DFT results

LaY$_2$Ag$_6$ (No. 191) by r2SCAN meta-GGA → lightness (L*) 84, CIE a* 0.00, b* (CIELAB color) 14, chroma in the CIE L*a*b* colour space 14
Au3Zn4 (Immm) by r2SCAN meta-GGA → lightness (L*) 88, CIE a* 2, b* (CIELAB color) 5, chroma in the CIE L*a*b* colour space 5
Ti$_4$ZnGa$_{11}$ (No. 99) by r2SCAN meta-GGA → lightness (L*) 80, CIE a* -1, b* (CIELAB color) 1, chroma in the CIE L*a*b* colour space 1
Hf$_2$AuAl$_3$ (No. 166) by r2SCAN meta-GGA → lightness (L*) 78, CIE a* -2, b* (CIELAB color) 5, chroma in the CIE L*a*b* colour space 6
Sr$_6$PS$_2$Br$_3$ (No. 12) by r2SCAN+rVV10 → lightness (L*) 26, CIE a* -2, b* (CIELAB color) -22, chroma in the CIE L*a*b* colour space 22
Mg$_2$Zn$_{15}$Al$_2$ (No. 166) by r2SCAN meta-GGA → lightness (L*) 92, CIE a* -1, b* (CIELAB color) -1, chroma in the CIE L*a*b* colour space 1
Pt$_2$Ge$_3$ (No. 167) by r2SCAN meta-GGA → lightness (L*) 80, CIE a* -3, b* (CIELAB color) 5, chroma in the CIE L*a*b* colour space 6
LaRhGa$_4$ (No. 51) by r2SCAN meta-GGA → lightness (L*) 83, CIE a* -2, b* (CIELAB color) 5, chroma in the CIE L*a*b* colour space 5
MgRhPd$_2$B (No. 123) by r2SCAN meta-GGA → lightness (L*) 85, CIE a* -3, b* (CIELAB color) 3, chroma in the CIE L*a*b* colour space 4
Y2Rh4Ga3Al (P-4m2) by r2SCAN meta-GGA → lightness (L*) 78, CIE a* 2, b* (CIELAB color) -3, chroma in the CIE L*a*b* colour space 4
Dy2Ti3Si4 (P41212) by r2SCAN meta-GGA → lightness (L*) 74, CIE a* -1, b* (CIELAB color) 3, chroma in the CIE L*a*b* colour space 3
Au$_3$In (No. 139) by r2SCAN meta-GGA → lightness (L*) 89, CIE a* 0.00, b* (CIELAB color) 6, chroma in the CIE L*a*b* colour space 6
Ag$_2$SeBr$_5$ (No. 63) by r2SCAN+rVV10 → lightness (L*) 60, CIE a* 8, b* (CIELAB color) -3, chroma in the CIE L*a*b* colour space 9
Ba$_2$Ru$_2$As$_2$N (No. 12) by r2SCAN meta-GGA → lightness (L*) 71, CIE a* -1, b* (CIELAB color) 2, chroma in the CIE L*a*b* colour space 3
La6Si2SbTe3 (C2/m) by r2SCAN+rVV10 → lightness (L*) 64, CIE a* -2, b* (CIELAB color) -2, chroma in the CIE L*a*b* colour space 3
Y$_4$CSe$_3$ (No. 139) by r2SCAN meta-GGA → lightness (L*) 54, CIE a* 0.00, b* (CIELAB color) 2, chroma in the CIE L*a*b* colour space 2
Mg$_6$ZnGa (No. 139) by r2SCAN meta-GGA → lightness (L*) 95, CIE a* 0.00, b* (CIELAB color) 0.00, chroma in the CIE L*a*b* colour space 0.00
Y$_3$Mg$_3$N (No. 227) by r2SCAN meta-GGA → lightness (L*) 74, CIE a* 7, b* (CIELAB color) 1, chroma in the CIE L*a*b* colour space 7
Zr$_3$BP (No. 63) by r2SCAN meta-GGA → lightness (L*) 75, CIE a* 1, b* (CIELAB color) 4, chroma in the CIE L*a*b* colour space 4
ZrNb$_5$C$_4$ (No. 12) by r2SCAN meta-GGA → lightness (L*) 76, CIE a* 1, b* (CIELAB color) 4, chroma in the CIE L*a*b* colour space 4
Sc$_4$CoAu$_3$ (No. 123) by r2SCAN meta-GGA → lightness (L*) 67, CIE a* 6, b* (CIELAB color) 5, chroma in the CIE L*a*b* colour space 8
LaRh4B (P6/mmm) by r2SCAN meta-GGA → lightness (L*) 83, CIE a* -1, b* (CIELAB color) 1, chroma in the CIE L*a*b* colour space 2
Sc$_3$ZnGa$_2$ (No. 164) by r2SCAN meta-GGA → lightness (L*) 80, CIE a* 1, b* (CIELAB color) 3, chroma in the CIE L*a*b* colour space 3
ordered CuTe$_{0.5}$Se$_{0.5}$ (No. 160) by r2SCAN meta-GGA → lightness (L*) 85, CIE a* 0.00, b* (CIELAB color) 60, chroma in the CIE L*a*b* colour space 60